[r2SCAN] Cs3EuSb2O6 [P-3m1]: unit-cell volume (Z = 1) = 274.0 Å³, volume per atom = 22.83 Å³
[r2SCAN] Y2PdPtAs2 [Pmc21, #26]: unit-cell volume = 241.3 Å³, number of formula units Z = 2, volume per atom = 20.11 Å³